First-principles data

Calculations on AlMnCu2Te4 (I-42m, No. 121) with r2SCAN+rVV10 yield a mean Bader charge (Cu) of 0.24 e, a mean Bader charge (Mn) of 0.93 e, a mean Bader charge (Al) of 1.96 e and a mean Bader charge (Te) of -0.84 e.